DFT results

Formula, Symmetry, Functional, Remark, Result
YTe2, C2/m, r2SCAN, -, total magnetic moment 0.00 μB/formula unit
SiO2, P6/mcc, r2SCAN, -, total magnetic moment per formula unit 0.00 μB
CeFeSi, P4/nmm, r2SCAN, -, net magnetic moment 0.00 μB per formula unit
H2PbRu2As2O10, C2/m, PBE, not the ground state, net moment per formula unit 2.00 μB
Na2TiWO6, R3, PBE, -, total spin moment 0.00 μB/formula unit
Ag2ZrF7, P21/c, r2SCAN+rVV10, -, net magnetic moment 1.0 μB per formula unit
Mn3PbNi4O12, Im-3, r2SCAN, another spin order may be lower, total spin moment 15.0 μB/formula unit
Ti3CBi, Pm-3m, OFR2, -, net moment per formula unit 0.00 μB
Rb6PdGe2, R-3m, PBEsol, -, total moment μ_tot 0.00 μB per formula unit
V3Na3O8, C2/c, r2SCAN+U, -, net moment per formula unit 0.00 μB
BaPb3-type Al3Y, -, r2SCAN, -, total magnetic moment 0.00 μB/formula unit
Ru2CeAs2, I4/mmm, PBEsol+SOC, -, magnetic moment per formula unit 0.43 μB
FeRh2Al8, Immm, HSE06, not the ground state, magnetic moment per formula unit 1.47 μB
Cu2Pd3Se4, P21/c, PBEsol, -, total magnetic moment 0.00 μB per formula unit
BiPO4, P21/m, r2SCAN+D4, -, net magnetic moment 0.00 μB/formula unit
GaAu3BaS4, C222_1, r2SCAN, -, total spin moment 0.00 μB/formula unit